DFT results

Y4Ag3AuTe2 in Imm2 by r²SCAN -> cell volume V 532.6 Å³, number of atoms in the cell 20